| Formula | Space group | Theory | Result |
|---|---|---|---|
| CaFeF6 | P-1 | r²SCAN+U | unit cell volume 110.3 Å³; number of atoms in the cell 8; volume per atom 13.79 Å³ |
| ordered Cd0.5Mg0.5S | P3m1, no. 156 | MACE-MPA-0+D3(BJ) (machine-learned potential) | unit cell volume (4 atoms) 95.01 Å³; volume per atom 23.75 Å³ |
| Rb2Al2Sb2O7 | P-3m1 | r²SCAN+rVV10 | unit cell volume 230.2 Å³; number of atoms in the cell 13 |
| Ra2SrBr6 | P-62m, no. 189 | r²SCAN+rVV10 | cell volume (Z = 1) 300.2 Å³ |
| NbCu2 | I4/mmm | r²SCAN+SOC | unit-cell volume (6 atoms) 82.06 Å³; volume per atom 13.68 Å³ |
| P | Cmce, no. 64 | r²SCAN+D3(BJ) | unit-cell volume 155.2 Å³; number of atoms in the cell 8 |
| Ta8VMo3 | I4mm, no. 107 | HISS | unit cell volume 406.2 Å³; number of formula units Z 2; volume per atom 16.93 Å³ |
| IrAg3N | Pm-3m, no. 221 | GGA-PBEsol | unit-cell volume (Z = 1) 72.20 Å³ |
| MgAuCuSn | F-43m, no. 216 | BEEF-vdW | unit cell volume (16 atoms) 303.8 Å³; volume per atom 18.99 Å³ |
| YMgScZrO6 | R3, no. 146 | r²SCAN | cell volume (hexagonal axes) 369.6 Å³; number of atoms in the cell 30 |
| scotlandite (PbSO3) | - | LDA | cell volume V 137.2 Å³; number of formula units Z 2; volume per atom 13.72 Å³ |
| LiYSeTe | R3m, no. 160 | SevenNet-0 (machine-learned potential) | volume of the conventional unit cell (hexagonal axes) 311.1 Å³; number of formula units Z 3 |
| Fe4Pt3Ni | P4/mmm, no. 123 | GGA-PBEsol | volume of the unit cell (8 atoms) 102.5 Å³ |
| CoNi4Si10 | Immm | GFN1-xTB (tight binding) | unit cell volume 438.7 Å³; number of formula units Z 2 |
| Pt3CuAl4 | R3, no. 146 | MACE-MPA-0 (machine-learned potential) | conventional cell volume (hexagonal axes) 346.0 Å³; number of atoms in the cell 24 |
| Tl2PdCl6 | Fm-3m, no. 225 | r²SCAN+rVV10 | unit-cell volume 904.0 Å³; number of atoms in the cell 36 |